Computed values

HSE06 run on FeIn(AsO4)2 in I-4m2, (101) surface, ending in Fe over 2 O, from the bulk band edges finished: E_vac − E_CBM = 4.9 eV
r2SCAN+rVV10 run on triclinic C18H30CdN4O6S2 in P-1, #2, (110) face, top layer H (out of C3H), then H, H (out of CNH), C (out of CH), H, half a layer of H, H (out of CH), CN (out of CNH), CH, 2 H, OH3, 3 C (out of C3H) and C, from the bulk band edges finished: E_vac − E_CBM = 2.2 eV
HSE06 run on triclinic Cs2PSe5 in P-1, #2, (001) face, top layer Se, then Cs, from the bulk band edges finished: E_vac − E_CBM = 3.1 eV
r²SCAN run on stannite CuZn2GaSe4 in I-42m, (110) surface, ending in CuGaSe2 over Zn2Se2, from the bulk band edges finished: E_vac − E_CBM = 4.2 eV
HSE06 run on rhombohedral Eu2PBr in R-3m, #166, (11-20) face, 6.3 Å thick film (remark: doubtful) finished: E_vac − E_CBM = 2.5 eV
r2SCAN+rVV10 run on orthorhombic zinc metatitanate (ZnTiO3) in Cmc21, #36, (010) face, 13.7 Å thick film finished: E_vac − E_CBM = 3.8 eV
HSE06 run on orthorhombic perovskite barium zirconium trisulfide, (010) face, top layer S, then Zr, from the bulk band edges finished: E_vac − E_CBM = 4.9 eV
r²SCAN run on orthorhombic Ge3O4 in Pbam, #55, (010) face, top layer Ge, then O and O, from the bulk band edges finished: E_vac − E_CBM = 3.4 eV
r2SCAN+rVV10 run on chalcopyrite copper gallium ditelluride, (001) face, top layer half a layer of Te, then CuGa, from the bulk band edges finished: E_vac − E_CBM = 3.7 eV
HSE06 run on CdSiP2 in I-42d, (110) surface, ending in P over CdSi, from the bulk band edges finished: E_vac − E_CBM = 3.8 eV
r2SCAN+rVV10 run on tetragonal ordered AlSb0.5As0.5 in I-42d, #122, (110) face, top layer Al, then SbAs, from the bulk band edges finished: E_vac − E_CBM = 3.8 eV
N12-SX run on Mg2SeI2, freestanding sheet finished: E_vac − E_CBM = 3.0 eV
HSE06 run on GdFeO3-type bismuth manganese trioxide, (100) face, 8.4 Å thick film finished: E_vac − E_CBM = 4.4 eV
HSE06 run on double perovskite LiLa2SbO6, (10-1) face, top layer O, then O, from the bulk band edges finished: E_vac − E_CBM = 1.1 eV
r²SCAN run on orthorhombic Sr6Co(CN2)2N3 in P21212, #18, (010) face, top layer half a layer of N, then C, from the bulk band edges finished: E_vac − E_CBM = 1.8 eV
r²SCAN run on orthorhombic Cd2ZnS3 in Imm2, #44, (100) face, top layer Cd2ZnS3, then Cd2ZnS3, from the bulk band edges finished: E_vac − E_CBM = 4.5 eV
HSE06 run on monoclinic CsFSA (CsNS2O4F2) in P21/c, #14, (001) face, top layer F, then O, from the bulk band edges finished: E_vac − E_CBM = 1.2 eV
r²SCAN run on triclinic V9S8 in P1, #1, (001) face, top layer V2S2, then 2 S, from the bulk band edges finished: E_vac − E_CBM = 4.2 eV
r²SCAN run on AgPO3 in P21/c, (001) surface, ending in Ag over O, from the bulk band edges finished: E_vac − E_CBM = 4.5 eV
HSE06 run on triclinic SrZnCr(PO4)2 in P-1, #2, (01-1) face, top layer 2 O, then O and Cr, from the bulk band edges finished: E_vac − E_CBM = 2.2 eV
r2SCAN+rVV10 run on orthorhombic BiInS3 in Pnma, #62, (103) face, top layer BiS, then S, 3 S, InS and BiIn, from the bulk band edges finished: E_vac − E_CBM = 3.9 eV
r²SCAN run on alpha-sodium hexafluoroarsenate(V), (0001) face, top layer half a layer of Na, then 3 F, from the bulk band edges finished: E_vac − E_CBM = 3.9 eV
r2SCAN+rVV10 run on tetragonal ordered Mg0.4Hg0.2Zn0.4Se in I-4m2, #119, (1110) face, top layer Mg2HgZn2Se5, then Mg2HgZn2Se5, from the bulk band edges finished: E_vac − E_CBM = 4.4 eV
r²SCAN run on ZnPdPt2O6 in Cmmm, (021) surface, ending in 2 O over O, from the bulk band edges finished: E_vac − E_CBM = 5.1 eV
HSE06 run on triclinic SrCaCu(PO4)2 in P-1, #2, (001) face, top layer Sr, then 2 O, from the bulk band edges finished: E_vac − E_CBM = 2.4 eV
r²SCAN run on rhombohedral Sr3MoO6 in R-3, #148, (01-12) face, top layer Sr, then 2 O and Sr, from the bulk band edges finished: E_vac − E_CBM = 1.5 eV
HSE06 run on monoclinic CuCdAlS3 in Cm, #8, (010) face, top layer CuCdAlS3, then CuCdAlS3, from the bulk band edges finished: E_vac − E_CBM = 3.8 eV
HSE06 run on triclinic ordered Ge0.3125Si0.6875 in P1, #1, (001) face, top layer Si, then Ge, Si and Ge, from the bulk band edges finished: E_vac − E_CBM = 3.9 eV
HSE06 run on trigonal BiRuSbO6 in P-31c, #163, (10-10) face, top layer half a layer of Bi2O4, then RuSb, from the bulk band edges finished: E_vac − E_CBM = 4.2 eV